DFT results

With r2SCAN+rVV10 and r2SCAN, we obtain for tetragonal AgAlSiSe4 (I-4) a mean LO phonon frequency ωLO of 35 meV.